Simulation summary

1. CuAu-I InAlAs2: a calculation of effective masses (r2SCAN on HSE06's structure, without spin-orbit coupling) electron effective mass for density of states calculations 0.09 m0, hole density-of-states effective mass 0.95 m0, average effective mass of holes 0.41 m0, minimum CB to CB+1 separation ΔE_min around the CBM 0.76 eV, electron effective mass in the lightest direction 0.08 m0, maximum directional electron effective mass 0.14 m0